compound	space group	case	theory	remark	result
BaCaFe4O7	No. 9	-	r2SCAN+U	-	D_calc 4.67 g cm⁻³; formation energy with respect to competing phases 32 meV/atom
NaPb2Cl5	No. 63	-	r2SCAN+rVV10	-	average Bader volume of Na 9.8 Å³; average Bader volume of Pb 24.7 Å³; average Bader volume of Cl 35.1 Å³
Sc16O15	No. 166	-	r2SCAN meta-GGA	-	real permittivity ε′ at 633 nm -12; absorptive part ε2 of the complex permittivity for 633 nm light 3.3
C7H6CdN4S2	No. 14	-	r2SCAN+rVV10	-	E_hull 240 meV/atom; cohesive energy 4.74 eV/atom; D_calc 2.12 g cm⁻³
MnWO3	R-3	-	r2SCAN+U and HSE06	-	wavenumber of the most intense infrared band 454 cm-1; integrated intensity of the strongest infrared absorption band 1174 km/mol; IR intensity summed over all modes 4250 km/mol; wavenumber of the highest-lying longitudinal polar phonon 637 cm-1
Sr6CaHf(BO3)6	No. 148	B vacancy (V_{B})	r2SCAN with HSE06 band edges	further charges may be stable	unpaired-spin count for q = +2 1; unpaired-spin count for q = +1 0.00; unpaired-spin count for q = 0 1; unpaired-spin count for q = -1 0.00; unpaired-spin count for q = -3 0.00
ScTiSnN	No. 186	-	r2SCAN meta-GGA	-	EFG Vzz (Sc) 1.50 ×10²¹ V/m²; Sc quadrupolar asymmetry parameter ηQ 0.00; size of the Sc NMR quadrupolar coupling CQ 7.97 MHz; highest ν_NQR(Sc) 1.71 MHz; EFG Vzz (Ti) 0.99 ×10²¹ V/m²; Ti quadrupolar asymmetry parameter ηQ 0.00
HgH4TeO6	Pna21	-	HSE06 hybrid DFT	-	computed Eg (direct) 4.03 eV; bandgap calculated with spin–orbit coupling (SOC) 3.99 eV; computed Eg^dir (with SOC) 4.00 eV
CrNi2Ga2	P4/nmm	-	r2SCAN meta-GGA	-	cell volume per atom 12.2 Å³ per atom
ordered HgGe0.5Si0.5As2	No. 121	-	HSE06 hybrid DFT	-	cell volume per atom 24.8 Å³ per atom
ML WSi2N4 contacted by As(0001)	-	-	r2SCAN+rVV10	-	work of separation without relaxation 0.263 J/m^2; sheet-to-surface distance 3.428 Å; WF of the contact 4.587 eV; change in vacuum level upon adsorption of the 2D material -0.222 eV
orthorhombic perovskite DyNiO3	-	-	r2SCAN+U	-	density of states at the Fermi energy 0.12 per eV per atom
KCaHoBr6	No. 163	-	r2SCAN+rVV10	-	minimum holmium–bromine bond distance d_min 2.78 Å; minimum calcium–bromine bond distance d_min 2.88 Å; minimum potassium–bromine bond distance d_min 3.23 Å
Ti3Pt4Bi2Sb2	No. 121	300 K	r2SCAN meta-GGA	-	3rd-order/2nd-order force ratio in percent for thermal displacements with classical statistics 16; % of heat-carrying phonon scattering from 4ph processes 4; tunnelling contribution as a percentage of thermal conductivity 1
strontium metasilicate	No. 2	K replacing Sr (K_{Sr}) (site 3 of 3), substitution level 1/6	DFT-LDA	-	total spin magnetic moment of the cell 0.999 Bohr magnetons; highest spin moment of any atom 0.193 Bohr magnetons
Zr3Ni	No. 63	-	r2SCAN meta-GGA	-	4d orbital population per Zr atom (occupied states) 3.1; centroid of the occupied Zr 4d PDOS (EF = 0) -1.61 eV; 3d orbital population per Ni atom (occupied states) 8.8; centroid of the occupied Ni 3d PDOS (EF = 0) -2.58 eV